Within r2SCAN+U, Sr2AgCuF8 [P-1] is found to have a magnetic moment per formula unit of 0.00 μB.
Within AM05, Co6BSnPb [P4/nmm] (remark: another spin order may be lower) is found to have a total spin moment per formula unit of 1.46 μB.
Within mBEEF, tetragonal Fe₄Pd₅ [I4/mmm, #139] is found to have a total spin moment of 14.51 μB/formula unit.
Within rVV10, orthorhombic VWS₄ [Amm2, #38] (remark: another spin order may be lower) is found to have a total magnetic moment of 0.85 μB/formula unit.
Mo3In [Pm-3n] was studied in DFT (r2SCAN), where its total spin moment equals 0.00 μB per formula unit.
Within r2SCAN+rVV10, hexagonal AgCd₃ [P-6m2, #187] is found to have a total magnetic moment of 0.00 μB per formula unit.
Within DFT (r2SCAN), tetragonal Sc₄Mg₅Zr [P4/mmm, #123] is found to have a total spin moment per formula unit of 0.00 μB.
TlCuThSe3 [Cmcm] was studied in DFT (r2SCAN), where its net moment equals 0.00 μB/formula unit.
Within r2SCAN+rVV10, marcasite-type ruthenium diarsenide [Pnnm, #58] is found to have a total spin moment per formula unit of 0.00 μB.
monoclinic Ti₇SiO₁₆ [Pc, #7] was studied in DFT (r2SCAN), where its total magnetic moment equals 0.00 μB per formula unit.
SrLaMnSnO6 [P1] was studied in r2SCAN+U, where its total magnetic moment equals 4.0 μB per formula unit.
LiMgVO4 [Cmcm] was studied in DFT (r2SCAN), where its total spin moment equals 0.00 μB per formula unit.
MnCoSi3 [Pbcn] was studied in DFT (r2SCAN), where its total magnetic moment equals 0.00 μB per formula unit.
monoclinic CoCr₂Se₄ [C2/m, #12] was studied in DFT (r2SCAN), where its total magnetic moment per formula unit equals 0.00 μ_B.
Within DFT (r2SCAN), rhombohedral InVO₂ [R-3m, #166] (remark: another spin order may be lower) is found to have a net moment per formula unit of 1.84 μB.
Within r2SCAN+rVV10, trigonal AgHgSBr [P3₁, #144] is found to have a total magnetic moment per formula unit of 0.00 μB.
hexagonal IrCo₃ [P-6m2, #187] was studied in DFT (PBE), where its total spin moment equals 5.05 μB per formula unit.
Within r2SCAN+U, triclinic Sr₂₃Ni₂₄CrO₇₂ [P1, #1] (remark: the magnetic order is undecided) is found to have a magnetic moment of 4.00 μB/formula unit.
cubic Mo₃Zn₂AlN [Fd-3m, #227] was studied in DFT (r2SCAN), where its magnetic moment equals 0.00 μB per formula unit.
Within r2SCAN+rVV10, orthorhombic PdCu₂Be₆ [Imma, #74] is found to have a magnetic moment per formula unit of 0.00 μB.
Within hybrid DFT (HSE06), monoclinic Na₂BaO₂ [C2/c, #15] is found to have a total magnetic moment per formula unit of 0.00 μ_B.
tetragonal Ca₄SbAsO [I4mm, #107] was studied in DFT (r2SCAN), where its magnetic moment equals 0.00 μB per formula unit.
Within r2SCANh, orthorhombic Cu₂SnSeS₂ [Cmc2₁, #36] is found to have a magnetic moment of 0.00 μB/formula unit.
Within rVV10, trigonal Mn₂PBr [P3m1, #156] is found to have a total magnetic moment of 0.19 μB per formula unit.
rhombohedral Mg₈Mn₃O₁₁ [R-3m, #166] was studied in r2SCAN+U, where its total magnetic moment equals 0.00 μB per formula unit.
VCr3 [Cmcm] was studied in DFT (r2SCAN), where its magnetic moment equals 0.54 μB per formula unit.
Within PBE+U, monoclinic FeCoAs₂O₈ [C2, #5] is found to have a total magnetic moment per formula unit of 0.00 μB.
rhombohedral Y₇CoI₁₂ [R-3, #148] was studied in r2SCAN+U+rVV10 (remark: the magnetic order is undecided), where its total magnetic moment equals 0.00 μB/formula unit.
BaAg4Te3 [P4/mmm] was studied in HSEsol, where its magnetic moment per formula unit equals 0.00 μB.
Within r2SCAN+rVV10, orthorhombic Y₆GaSe₄ [Cmcm, #63] is found to have a total magnetic moment per formula unit of 1.27 μB.
monoclinic CoCu₂ [P2₁/m, #11] was studied in DFT (PBEsol) (remark: not the ground state), where its magnetic moment per formula unit equals 0.00 μB.
NiAs-type chromium antimonide was studied in DFT (PBEsol) (remark: other calculations of this phase find no net moment), where its magnetic moment per formula unit equals 2.76 μB.